## C26H24Cl2N8NiO10S2 (space group P-1)
r²SCAN+rVV10 results
energy above hull: 486 meV/atom
cohesive energy: 4.70 eV/atom
density: 1.79 g/cm³

## V2P5O16 (space group P2/c)
r²SCAN+U results
remark: metallic, and in good metals electrons carry most of the heat
bulk over shear modulus: 1.12
longitudinal sound speed: 5.97 km/s
transverse sound speed: 3.81 km/s
mean sound speed: 4.19 km/s
Debye temperature: 519 K
minimum lattice thermal conductivity: 1.3 W/(m K)

## C22H26Cl2N6Pd (space group P-1)
r²SCAN+rVV10 results
electrons per atom (filled shells, C 2p): 2.9
band centre from the valence band top (filled shells, C 2p): -5.13 eV
electrons per atom (filled shells, Cl 3p): 5.5
band centre from the valence band top (filled shells, Cl 3p): -1.76 eV

## ZrCrAl (space group Imma)
DFT (r2SCAN) results
magnetisation: 0.22 T
spin polarisation at Fermi level: 23 %

## CaCuAuGa2 (space group I-4m2)
DFT (r2SCAN) results
colour CIELAB (L*): 87
colour CIELAB (a*): -3
colour CIELAB (b*): 13
colour CIELAB (C*): 13

## Sc2ZrGa (space group P4/mmm)
DFT (r2SCAN) results
resistivity times mean free path along worst axis: 24.8 ×10⁻¹⁶ Ω m²

## TiV3 (space group P4/mmm)
DFT-PBEsol results
remark: without LO-TO splitting
highest zone-center phonon: 263 cm⁻¹

## KLi3U4S12 (space group Im-3)
DFT (r2SCAN) results
magnetic moment: 0.0 μB per atom